Formula	Space group	Functional	Result
Ga5P3Te2S	Pmm2, No. 25	r²SCAN	cell volume (Z = 1) 259.6 Å³
Fe2MnGa	Immm, No. 71	r²SCAN	volume of the conventional unit cell 102.3 Å³; number of formula units Z 2
Ga3AlS6	R3, No. 146	PET-OMat-S+D3(BJ) (machine-learned potential)	unit cell volume (hexagonal axes, 30 atoms) 534.9 Å³
LaNiBN	P4/nmm, No. 129	GGA-PBE	conventional cell volume 105.8 Å³; number of formula units Z 2